DFT results

Q: What does SG4 give for LaCu2In3 intermetallic (P6/mmm, hexagonal)?
A: The near-Fermi-level density of states (DOS, window half-width ≈ 0.2 eV) is 0.371 states/eV per atom.

Task: estimate the optB88-vdW result for ordered Hf2.5Zr0.5C (C2, monoclinic).
Answer: near-Fermi-level density of states (DOS, window half-width ≈ 0.2 eV) 0.766 states/eV per atom

Task: estimate the DFT (r2SCAN) result for Nb2RuCo3 intermetallic (R-3m, rhombohedral) ((0001) in-plane biaxial strain of +3%, no out-of-plane cell relaxation).
Answer: near-Fermi-level density of states (DOS, window half-width ≈ 0.2 eV) 1.552 states/eV per atom and mean in-plane stress σ∥ (positive = tensile) 15.13 GPa

Q: What does DFT (r2SCAN) give for Au3Cu intermetallic (Pmmn, orthorhombic)?
A: The near-Fermi-level density of states (DOS, window half-width ≈ 0.2 eV) is 0.276 states/eV per atom and the energy relative to the Pm-3m phase is 10.31 meV atom⁻¹.

Q: What does DFT-PBEsol give for BaNiCu2 intermetallic (R3m, rhombohedral) ((0001) in-plane biaxial strain of +2%, no out-of-plane cell relaxation)?
A: The near-Fermi-level density of states (DOS, window half-width ≈ 0.2 eV) is 0.565 states/eV per atom, the mean Fermi speed is 4.904 10⁵ m/s, the energy relative to the unstrained structure is 9.142 meV atom⁻¹ and the mean in-plane stress σ∥ (positive = tensile) is 3.659 GPa.

Task: estimate the HISS result for TiNi2 intermetallic (Cmcm, orthorhombic) (remark: doubtful: the average over energy may be far from the value at the Fermi level itself, and can even change the other way).
Answer: near-Fermi-level density of states (DOS, window half-width ≈ 0.2 eV) 0.443 states/eV per atom

Task: estimate the hybrid DFT (HSE06) result for the (10-10) surface of YCoGa (P-62m) (17.9 Å film).
Answer: near-Fermi-level density of states (DOS, window half-width ≈ 0.2 eV) 0.549 states/eV per atom

Q: What does WC give for Hf2TaNbC4 (hafnium tantalum niobium carbide) (Pmm2, orthorhombic)?
A: The near-Fermi-level density of states (DOS, window half-width ≈ 0.2 eV) is 0.289 states/eV per atom.

Task: estimate the N12 result for TiAl2 (Cmmm) (+2.25% biaxial strain in the (100) plane).
Answer: near-Fermi-level density of states (DOS, window half-width ≈ 0.2 eV) 0.440 states/eV per atom, energy relative to the unstrained structure 9.384 meV atom⁻¹ and mean in-plane stress σ∥ (positive = tensile) 4.563 GPa

Task: estimate the DFT-PBEsol result for ZrTi2NiSi4 (Pm) (-3.6% biaxial strain in the (001) plane).
Answer: near-Fermi-level density of states (DOS, window half-width ≈ 0.2 eV) 0.571 states/eV per atom, energy relative to the unstrained structure 22.37 meV atom⁻¹ and mean in-plane stress σ∥ (positive = tensile) -5.570 GPa

Task: estimate the rev-vdW-DF2 result for AsP3 (R3m, rhombohedral) (biaxial ε∥ = -0.75%, (0001) plane) (remark: doubtful: it relaxed to a cell whose proportions differ from the given one's by over 8%).
Answer: near-Fermi-level density of states (DOS, window half-width ≈ 0.2 eV) 0.182 states/eV per atom, mean Fermi speed 6.535 10⁵ m/s, energy relative to the unstrained structure 0.985 meV atom⁻¹ and mean in-plane stress σ∥ (positive = tensile) -1.037 GPa

Task: estimate the r²SCAN+SOC result for Sn2Si7C (R3m, rhombohedral) (biaxial ε∥ = -1.5%, (0001) plane).
Answer: near-Fermi-level density of states (DOS, window half-width ≈ 0.2 eV) 0.105 states/eV per atom